Simulation summary

- Nb2Si6Ta (C222): r²SCAN unit-cell edge length a 4.790 angstrom, lattice parameter b 8.295 angstrom, c 6.569 angstrom, crystal density 6.811 g/cm3, ⟨d_NN⟩ 2.571 angstrom, shortest interatomic distance 2.554 angstrom
- La9Mn2Sn3 (P-3m1): GGA-PBEsol cell volume per atom 28.6 Å^3/atom
- Fr2HfS3 (Cmcm): r2SCAN+rVV10 shifted to the HSE06 gap optical absorption edge at 1 μm⁻¹ (direct transitions only) 2.99 eV, computed onset–gap separation (E_onset − E_gap) 0.00 eV, optical absorption edge at 10 μm⁻¹ (direct transitions only) 3.09 eV, direct optical absorption coefficient α at λ = 589 nm 0.00 per μm, ideal solar conversion efficiency of a 0.5 micron thick PV cell without phonon-assisted absorption 4.6 %
- NbSnTiZn (Pmmm): r²SCAN resistivity–mean free path product along the worst axis 14.1 ×10⁻¹⁶ Ω m²
- Co3IrNbTa (R3m): GGA-PBEsol cell volume per atom 13.1 Å^3/atom
- CClF3 (R3m): r2SCAN+rVV10 bulk modulus 9 GPa
- (100)-oriented Cu3La4MoO12 surface (P21/m), top layer O, then Cu, MoO4 and 2 O, from the bulk band edges: HSE surface electron affinity (EA) 4.36 eV
- C6H6N4O3Pb (P-1): r2SCAN+rVV10 bulk modulus 24 GPa
- InGa7O12 (P-1): r²SCAN 44 component of the elastic stiffness tensor in Voigt notation 102 GPa, 55 component of the elastic stiffness tensor in Voigt notation 94.3 GPa, 66 component of the elastic stiffness tensor in Voigt notation 66.2 GPa, 14 component of the elastic stiffness tensor in Voigt notation -7.7 GPa, 15 component of the elastic stiffness tensor in Voigt notation 22.9 GPa, 16 component of the elastic stiffness tensor in Voigt notation -24.7 GPa
- B2Co3Zr (R-3m), neutral Zr vacancy (V_{Zr}), 3a position, fractional coordinates 0, 0, 0, zirconium-rich environment: r²SCAN formation energy E_f 4.02 eV
- P10Zn7 (Fdd2): r2SCAN + SOC thermoelectric power of the undoped crystal at 900 K -431 uV/K
- In3LaMgRh (Pmma): r²SCAN 44 component of the elastic stiffness tensor in Voigt notation 49.7 GPa, 55 component of the elastic stiffness tensor in Voigt notation 46.1 GPa, 66 component of the elastic stiffness tensor in Voigt notation 62.1 GPa
- Ag2Cu2Pd3 (C2/m): r²SCAN 46 component of the elastic stiffness tensor in Voigt notation -5.7 GPa
- BaMgSn (P63/mmc): r²SCAN minimum Mg–Sn interatomic distance 2.89 angstrom, minimum Ba–Mg interatomic distance 3.77 angstrom
- Pt3RuSc4 (I4/mmm): r²SCAN DOS at the Fermi level (SOC included) 0.40 per eV per atom, SOC-corrected cohesive energy 5.85 eV/atom
- Fe5V3 (Im-3m): r2SCAN + SOC spin magnetization 0.78 T
- Bi2Ti2O7 (C2/m), N on O's site, site 4i at 0.39 0 0.77, in the growth that favours it most: r2SCAN with HSE06 band edges (remark: further charges may be stable) formation energy for E_F in the middle of the band gap 2.52 eV
- (110)-oriented CsI4Y surface (C2/c): r2SCAN+rVV10 E_vac − E_VBM 5.60 eV
- Ca2PCl (R-3m): GLLB-SC computed electronic band gap 3.05 eV
- Al2FeNb (P4/mmm): r²SCAN interband ε_2 at 0.5 eV 44, interband ε_2 at 0.75 eV 45, interband ε_2 at 1 eV 29, interband ε_2 at 1.25 eV 26, interband ε_2 at 1.5 eV 21, interband ε_2 at 2 eV 20
- Sr2GaGeP (P21/m): r2SCAN+rVV10 m_h* along b 0.081 m0, hole effective mass at 7 degrees from the direction perpendicular to the ab plane 0.72 m0, valence-band hole effective mass at an angle of 7° to a 1.4 m0
- Gd4O9Sr3 (R3): HSE computed direct gap E_g^dir 4.77 eV
- C2NaO6Yb (Pmc21): r²SCAN magnitude of the Yb spin magnetic moment with spin-orbit coupling 0.78 μB
- Sr2Pd2Sb (C2/c): r2SCAN+rVV10 real part of the dielectric function at 633 nm 1.4, imaginary part of the dielectric function at 633 nm 13
- RuSeZr (F-43m): PET-OMat-S (machine-learned potential) cell volume per atom 18.9 Å^3/atom
- Hf19N18 (R-3), wavelength: 633, thickness: 10: r²SCAN b* 9, CIELAB chroma 9, solar absorptivity of a planar surface 22 %, daylight transmittance at a film thickness of 10 nm 42 %, energy width of the hyperbolic regime 0.00 eV, ΔR between polarizations at 633 nm 0 points
- As2BaO8Pt (P-3): r²SCAN effective hole mass parallel to the ab plane 9.0 m0, m*_h,∥c 3.3 m0
- SSeSn (P63mc): rev-vdW-DF2 effective mass of electrons 0.28 m0
- PoZr (P63/mmc): r²SCAN computed electronic band gap 0.00 eV
- amorphous Si51Sr27B22 oxide: r2SCAN+rVV10 (remark: a learned potential made the glass) mean bond length ⟨d⟩ 1.969 angstrom, formation energy per atom -2.996 eV/atom
- body-centered cubic Ag3O4P: r²SCAN total magnetic moment per atom 0.00 μB per atom
- Cs2FRbTe (Imma): HSE computed direct gap E_g^dir 2.92 eV, computed fundamental gap including spin–orbit effects 2.68 eV